Within PBEsol+DMFT at 600 K with a fixed double counting, TiCoNi2 (P6_3/mmc) (double counting: fixed, kelvin: 600) is found to have a smaller of the magnetic-ion shares of the valence and conduction band edge states in DMFT, taken as 0 when no gap exists or a wide band sets it of 0.0 %. NaTlMnO4 (P-3m1) (j: 0.38, double counting: following, kelvin: 600) was studied in PBEsol+DMFT at 600 K with J = 0.38 eV, where its smaller of the magnetic-ion shares of the valence and conduction band edge states in DMFT, taken as 0 when no gap exists or a wide band sets it equals 0.0 %. Within PBEsol+DMFT at 600 K, CrCl2 (Pnnm) (double counting: following, kelvin: 600) is found to have a smaller of the magnetic-ion shares of the valence and conduction band edge states in DMFT, taken as 0 when no gap exists or a wide band sets it of 77 % and a DMFT average long-lived local moment per Cr atom of 3.9 μB. ThCr2Si2-type TlCo2S2 (I4/mmm) (double counting: fixed, kelvin: 600) was studied in PBEsol+DMFT at 600 K with a fixed double counting, where its smaller of the magnetic-ion shares of the valence and conduction band edge states in DMFT, taken as 0 when no gap exists or a wide band sets it equals 0.0 % and its DMFT average long-lived local moment per Co atom equals 1.1 μB. Mg4CoO5 (I4/m) (double counting: following, kelvin: 600) was studied in PBEsol+DMFT at 600 K, where its smaller of the magnetic-ion shares of the valence and conduction band edge states in DMFT, taken as 0 when no gap exists or a wide band sets it equals 58 % and its DMFT average long-lived local moment per Co atom equals 2.9 μB. Within PBEsol+DMFT at 600 K with a fixed double counting, Ni3Bi2S2 (I2_13) (double counting: fixed, kelvin: 600) is found to have a smaller of the magnetic-ion shares of the valence and conduction band edge states in DMFT, taken as 0 when no gap exists or a wide band sets it of 0.0 %. LaMnGe3 (P6_3/mmc) (double counting: fixed, kelvin: 600) was studied in PBEsol+DMFT at 600 K with a fixed double counting, where its smaller of the magnetic-ion shares of the valence and conduction band edge states in DMFT, taken as 0 when no gap exists or a wide band sets it equals 0.0 %. Na2CrMoS4 (P3m1) (double counting: following, kelvin: 600) was studied in PBEsol+DMFT at 600 K, where its smaller of the magnetic-ion shares of the valence and conduction band edge states in DMFT, taken as 0 when no gap exists or a wide band sets it equals 73 %. L12 VPt3 (double counting: fixed, kelvin: 600) was studied in PBEsol+DMFT at 600 K with a fixed double counting, where its smaller of the magnetic-ion shares of the valence and conduction band edge states in DMFT, taken as 0 when no gap exists or a wide band sets it equals 0.0 %. NiSeI (P3m1) (double counting: following, kelvin: 600) was studied in PBEsol+DMFT at 600 K, where its smaller of the magnetic-ion shares of the valence and conduction band edge states in DMFT, taken as 0 when no gap exists or a wide band sets it equals 0.0 %. Within PBEsol+DMFT at 600 K, Na3Co2SbO6 (C2/m) is found to have a smaller of the magnetic-ion shares of the valence and conduction band edge states in DMFT, taken as 0 when no gap exists or a wide band sets it of 0.0 % and a DMFT average long-lived local moment per Co atom of 2.9 μB. Within PBEsol+DMFT at 600 K with a fixed double counting, LiFePt2 (P4/mmm) (double counting: fixed, kelvin: 600) is found to have a smaller of the magnetic-ion shares of the valence and conduction band edge states in DMFT, taken as 0 when no gap exists or a wide band sets it of 0.0 %.